{"formula": "Sc6CSe3", "sg": "P21/c, #14", "xc": "r²SCAN", "E_above_hull [meV atom⁻¹]": 91, "cohesive energy per atom [eV per atom]": 5.15, "density of states at the Fermi energy [per eV per atom]": 0.65, "bare Sommerfeld coefficient [mJ/(mol K²)]": 15.4, "crystallographic density Dx [g cm⁻³]": 4.49}
{"formula": "Mg2Cu2Si", "sg": "C2/c, #15", "xc": "r²SCAN", "E_above_hull [meV atom⁻¹]": 90, "cohesive energy per atom [eV per atom]": 3.32, "density of states at the Fermi energy [per eV per atom]": 0.26, "bare Sommerfeld coefficient [mJ/(mol K²)]": 3.05, "crystallographic density Dx [g cm⁻³]": 4.42}
{"formula": "Zn2In2Ga15", "sg": "R-3m, #166", "xc": "r²SCAN", "E_above_hull [meV atom⁻¹]": 139, "cohesive energy per atom [eV per atom]": 2.51, "density of states at the Fermi energy [per eV per atom]": 0.40, "bare Sommerfeld coefficient [mJ/(mol K²)]": 17.9, "crystallographic density Dx [g cm⁻³]": 6.26}
{"formula": "Ti3CuIn", "sg": "C2/m, #12", "xc": "r²SCAN", "E_above_hull [meV atom⁻¹]": 49, "cohesive energy per atom [eV per atom]": 4.22, "density of states at the Fermi energy [per eV per atom]": 0.51, "bare Sommerfeld coefficient [mJ/(mol K²)]": 6.05, "crystallographic density Dx [g cm⁻³]": 6.31}
{"formula": "Ni3Rh7", "sg": "C2/m, #12", "xc": "r²SCAN", "E_above_hull [meV atom⁻¹]": 31, "cohesive energy per atom [eV per atom]": 5.17, "density of states at the Fermi energy [per eV per atom]": 1.09, "bare Sommerfeld coefficient [mJ/(mol K²)]": 25.7, "crystallographic density Dx [g cm⁻³]": 11.47}
{"formula": "Zn3Al5", "sg": "P-1, #2", "xc": "r²SCAN", "E_above_hull [meV atom⁻¹]": 91, "cohesive energy per atom [eV per atom]": 2.71, "density of states at the Fermi energy [per eV per atom]": 0.33, "bare Sommerfeld coefficient [mJ/(mol K²)]": 6.16, "crystallographic density Dx [g cm⁻³]": 4.29}
{"formula": "Sc7Rh2Se2", "sg": "Imm2", "xc": "r²SCAN", "E_above_hull [meV atom⁻¹]": 0.0, "cohesive energy per atom [eV per atom]": 5.10, "density of states at the Fermi energy [per eV per atom]": 0.66, "bare Sommerfeld coefficient [mJ/(mol K²)]": 16.9, "crystallographic density Dx [g cm⁻³]": 5.06}
{"formula": "Ba3LaAg4", "sg": "P4/mmm, #123", "xc": "r²SCAN", "E_above_hull [meV atom⁻¹]": 35, "cohesive energy per atom [eV per atom]": 2.92, "density of states at the Fermi energy [per eV per atom]": 0.96, "bare Sommerfeld coefficient [mJ/(mol K²)]": 18.00, "crystallographic density Dx [g cm⁻³]": 6.32}
{"formula": "La4CoAg", "sg": "C2/c, #15", "xc": "r²SCAN", "E_above_hull [meV atom⁻¹]": 54, "cohesive energy per atom [eV per atom]": 3.96, "density of states at the Fermi energy [per eV per atom]": 0.91, "bare Sommerfeld coefficient [mJ/(mol K²)]": 12.84, "crystallographic density Dx [g cm⁻³]": 6.73}
{"formula": "CaRh3Si2", "sg": "P6/mmm, #191", "xc": "r²SCAN", "E_above_hull [meV atom⁻¹]": 36, "cohesive energy per atom [eV per atom]": 5.58, "density of states at the Fermi energy [per eV per atom]": 0.32, "bare Sommerfeld coefficient [mJ/(mol K²)]": 4.56, "crystallographic density Dx [g cm⁻³]": 6.97}
{"formula": "La2CoZnTe", "sg": "P4/mmm", "xc": "r2SCAN+rVV10", "E_above_hull [meV atom⁻¹]": 119, "cohesive energy per atom [eV per atom]": 4.28, "density of states at the Fermi energy [per eV per atom]": 0.44, "bare Sommerfeld coefficient [mJ/(mol K²)]": 5.15, "crystallographic density Dx [g cm⁻³]": 7.03, "E_form (SOC) [eV per atom]": -0.745}
{"formula": "Nb2Ru2Zn", "sg": "Cmcm, #63", "xc": "r²SCAN", "E_above_hull [meV atom⁻¹]": 83, "cohesive energy per atom [eV per atom]": 5.63, "density of states at the Fermi energy [per eV per atom]": 0.64, "bare Sommerfeld coefficient [mJ/(mol K²)]": 7.55, "crystallographic density Dx [g cm⁻³]": 9.85}